With r²SCAN, we obtain for La2RhB10 in Pbam a B 2p electron count per atom (filled states) of 2.4 and a B 2p-band center vs. EF (occupied states) of -4.85 eV. With r²SCAN, we obtain for Y5AgS8 in I-4 an Ag 4d electron count per atom (filled states) of 9.9, a centre of gravity of the occupied Ag 4d states with respect to the top of the valence band of -2.87 eV, an Y 4d electron count per atom (filled states) of 1.8, a S 3p electron count per atom (filled states) of 4.8 and a centre of gravity of the occupied S 3p states with respect to the top of the valence band of -2.63 eV. Calculations on MgIn6Bi in C2/m with r²SCAN yield a Bi 6p electron count per atom (filled states) of 3.3 and a Bi 6p-band center vs. EF (occupied states) of -2.49 eV. Calculations on Ba2Au5Ge in Imm2 with r²SCAN yield a Ba 5p electron count per atom (filled states) of 6.0, a Ba 5p-band center vs. EF (occupied states) of -14.20 eV, an Au 5d electron count per atom (filled states) of 9.8, an Au 5d-band center vs. EF (occupied states) of -4.65 eV, a Ge 4s electron count per atom (filled states) of 1.7 and a Ge 4s-band center vs. EF (occupied states) of -9.00 eV. With r²SCAN, we obtain for Y7Ni2Zn in P4/mbm an Y 4d electron count per atom (filled states) of 2.2, an Y 4d-band center vs. EF (occupied states) of -1.26 eV, a Ni 3d electron count per atom (filled states) of 8.9, a Ni 3d-band center vs. EF (occupied states) of -1.95 eV, a Zn 3d electron count per atom (filled states) of 9.9 and a Zn 3d-band center vs. EF (occupied states) of -7.05 eV. Calculations on TaPd8Al2 in C2/m with r²SCAN yield a Ta 5d electron count per atom (filled states) of 3.6, a Ta 5d-band center vs. EF (occupied states) of -3.14 eV, a Pd 4d electron count per atom (filled states) of 9.3, a Pd 4d-band center vs. EF (occupied states) of -3.21 eV, an Al 3p electron count per atom (filled states) of 2.1 and an Al 3p-band center vs. EF (occupied states) of -3.83 eV. With r²SCAN, we obtain for Ca3Mg2In in P4/mmm an In 5s electron count per atom (filled states) of 1.7, an In 5s-band center vs. EF (occupied states) of -5.11 eV, an In 5p electron count per atom (filled states) of 3.1 and an In 5p-band center vs. EF (occupied states) of -1.37 eV. Calculations on CoNiCuGa in F-43m with r²SCAN yield a Ga 4s electron count per atom (filled states) of 1.3, a Ga 4s-band center vs. EF (occupied states) of -7.61 eV, a Ga 4p electron count per atom (filled states) of 2.8 and a Ga 4p-band center vs. EF (occupied states) of -4.09 eV. Calculations on Ba8PdPtAu2 in P2/m with r²SCAN yield a Ba 5p electron count per atom (filled states) of 6.0, a Ba 5p-band center vs. EF (occupied states) of -14.48 eV, a Pd 4d electron count per atom (filled states) of 9.7, a Pd 4d-band center vs. EF (occupied states) of -2.93 eV, a Pt 5d electron count per atom (filled states) of 9.5 and a Pt 5d-band center vs. EF (occupied states) of -3.07 eV. Calculations on YGaAl in Pnma with r²SCAN yield an Al 3p electron count per atom (filled states) of 2.1 and an Al 3p-band center vs. EF (occupied states) of -3.25 eV. With r²SCAN, we obtain for La2Zn2InGa in P3m1 an In 5s electron count per atom (filled states) of 1.3, an In 5s-band center vs. EF (occupied states) of -5.70 eV, an In 5p electron count per atom (filled states) of 2.7, an In 5p-band center vs. EF (occupied states) of -1.73 eV, a Ga 4s electron count per atom (filled states) of 1.3 and a Ga 4s-band center vs. EF (occupied states) of -6.21 eV. With r²SCAN, we obtain for Zr10MnBi5 in I422 a Zr 4d electron count per atom (filled states) of 3.2, a Zr 4d-band center vs. EF (occupied states) of -1.63 eV, a Mn 3d electron count per atom (filled states) of 5.5, a Mn 3d-band center vs. EF (occupied states) of -2.95 eV, a Bi 6s electron count per atom (filled states) of 1.6 and a Bi 6s-band center vs. EF (occupied states) of -11.85 eV. Calculations on LaPd4ZnAl2 in R-3m with r²SCAN yield a La 5d electron count per atom (filled states) of 2.0, a La 5d-band center vs. EF (occupied states) of -2.01 eV, a La 4f electron count per atom (filled states) of 0.2, a La 4f-band center vs. EF (occupied states) of -1.90 eV, a Pd 4d electron count per atom (filled states) of 9.4 and a Pd 4d-band center vs. EF (occupied states) of -3.61 eV. With r²SCAN, we obtain for WRhPt4 in Pmmm a W 5d electron count per atom (filled states) of 4.8, a W 5d-band center vs. EF (occupied states) of -3.68 eV, a Rh 4d electron count per atom (filled states) of 8.2, a Rh 4d-band center vs. EF (occupied states) of -2.74 eV, a Pt 5d electron count per atom (filled states) of 8.9 and a Pt 5d-band center vs. EF (occupied states) of -3.95 eV. With r²SCAN, we obtain for LaMgAgAu in F-43m an Au 5d electron count per atom (filled states) of 9.6 and an Au 5d-band center vs. EF (occupied states) of -4.66 eV. With r2SCAN+rVV10, we obtain for AmTl9Po6 in I4/m an Am 6d electron count per atom (filled states) of 1.8, an Am 6d-band center vs. EF (occupied states) of -3.61 eV, an Am 5f electron count per atom (filled states) of 6.6, an Am 5f-band center vs. EF (occupied states) of -0.58 eV, a Tl 6s electron count per atom (filled states) of 1.8 and a Tl 6s-band center vs. EF (occupied states) of -5.15 eV. With r²SCAN, we obtain for BaIn2Al2 in P4/nmm an Al 3p electron count per atom (filled states) of 2.2 and an Al 3p-band center vs. EF (occupied states) of -3.02 eV. Calculations on Cu2CoFe3(PO4)6 in P1 with r2SCAN+U yield a P 3p electron count per atom (filled states) of 1.0, a P 3p-band center vs. EF (occupied states) of -5.17 eV, an O 2p electron count per atom (filled states) of 5.1 and an O 2p-band center vs. EF (occupied states) of -3.03 eV. Calculations on HfTaSe4 in C2/m with r2SCAN+rVV10 yield a Hf 5d electron count per atom (filled states) of 2.8, a Ta 5d electron count per atom (filled states) of 3.7, a Se 4p electron count per atom (filled states) of 4.4 and a Se 4p-band center vs. EF (occupied states) of -3.60 eV. Calculations on Ir2ZnB in Cmcm with r²SCAN yield an Ir 5d electron count per atom (filled states) of 8.1, an Ir 5d-band center vs. EF (occupied states) of -3.48 eV, a Zn 3d electron count per atom (filled states) of 10, a Zn 3d-band center vs. EF (occupied states) of -7.40 eV, a B 2p electron count per atom (filled states) of 2.5 and a B 2p-band center vs. EF (occupied states) of -5.42 eV. With r²SCAN, we obtain for Mg2GaSi in P2_1/m a Ga 4s electron count per atom (filled states) of 1.4, a Ga 4s-band center vs. EF (occupied states) of -6.85 eV, a Ga 4p electron count per atom (filled states) of 3.1, a Ga 4p-band center vs. EF (occupied states) of -3.32 eV, a Si 3p electron count per atom (filled states) of 3.7 and a Si 3p-band center vs. EF (occupied states) of -3.39 eV. With r²SCAN, we obtain for Pd12Au6In in R-3 a Pd 4d electron count per atom (filled states) of 9.4, a Pd 4d-band center vs. EF (occupied states) of -2.16 eV, an Au 5d electron count per atom (filled states) of 9.7, an Au 5d-band center vs. EF (occupied states) of -3.97 eV, an In 5s electron count per atom (filled states) of 1.1 and an In 5s-band center vs. EF (occupied states) of -6.34 eV. With r²SCAN, we obtain for SrLa2Ga4 in Immm a Ga 4p electron count per atom (filled states) of 2.4 and a Ga 4p-band center vs. EF (occupied states) of -1.79 eV. With r²SCAN, we obtain for Ca3Pt5Ga6 in Pmmn a Pt 5d electron count per atom (filled states) of 9.1, a Pt 5d-band center vs. EF (occupied states) of -3.55 eV, a Ga 4s electron count per atom (filled states) of 1.3, a Ga 4s-band center vs. EF (occupied states) of -6.75 eV, a Ga 4p electron count per atom (filled states) of 2.3 and a Ga 4p-band center vs. EF (occupied states) of -3.49 eV. With r2SCAN+rVV10, we obtain for C16H13FO3S in P-1 a C 2p electron count per atom (filled states) of 2.8, a centre of gravity of the occupied C 2p states with respect to the top of the valence band of -4.66 eV, a H 1s electron count per atom (filled states) of 0.7, a centre of gravity of the occupied H 1s states with respect to the top of the valence band of -5.27 eV, an O 2p electron count per atom (filled states) of 4.6 and a centre of gravity of the occupied O 2p states with respect to the top of the valence band of -3.92 eV. Calculations on C11H9N3O in P-1 with r2SCAN+rVV10 yield a N 2p electron count per atom (filled states) of 3.5 and a centre of gravity of the occupied N 2p states with respect to the top of the valence band of -4.55 eV. With r²SCAN, we obtain for Y2MgPt3Ga4 in P-4m2 a Ga 4p electron count per atom (filled states) of 2.4 and a Ga 4p-band center vs. EF (occupied states) of -3.15 eV. With r2SCAN+rVV10, we obtain for C6H6Cl3N3O2 in P21/c a N 2p electron count per atom (filled states) of 3.9, a centre of gravity of the occupied N 2p states with respect to the top of the valence band of -5.05 eV, a Cl 3p electron count per atom (filled states) of 5.0 and a centre of gravity of the occupied Cl 3p states with respect to the top of the valence band of -2.73 eV. With r2SCAN+rVV10, we obtain for C32H22F10N2O6 in P-1 a N 2p electron count per atom (filled states) of 3.6, a centre of gravity of the occupied N 2p states with respect to the top of the valence band of -6.08 eV, a F 2p electron count per atom (filled states) of 5.2 and a centre of gravity of the occupied F 2p states with respect to the top of the valence band of -6.51 eV. With r2SCAN+rVV10, we obtain for IO3 in P-1 an I 5p electron count per atom (filled states) of 1.8, a centre of gravity of the occupied I 5p states with respect to the top of the valence band of -5.44 eV, an O 2p electron count per atom (filled states) of 4.8 and a centre of gravity of the occupied O 2p states with respect to the top of the valence band of -2.15 eV. With r²SCAN, we obtain for AgAlP2S6 in Fdd2 an Ag 4d electron count per atom (filled states) of 9.9, a centre of gravity of the occupied Ag 4d states with respect to the top of the valence band of -2.52 eV, an Al 3p electron count per atom (filled states) of 1.7, a P 3p electron count per atom (filled states) of 2.9, a S 3p electron count per atom (filled states) of 4.6 and a centre of gravity of the occupied S 3p states with respect to the top of the valence band of -2.81 eV. With r2SCAN+U, we obtain for Tl4NpO5 in I4/m a Np 5f electron count per atom (filled states) of 3.6, a centre of gravity of the occupied Np 5f states with respect to the top of the valence band of -1.92 eV, an O 2p electron count per atom (filled states) of 4.6 and a centre of gravity of the occupied O 2p states with respect to the top of the valence band of -2.64 eV.